Al8Cu4Pr (I4/mmm, No. 139) by r²SCAN -> phonon cutoff energy 46 meV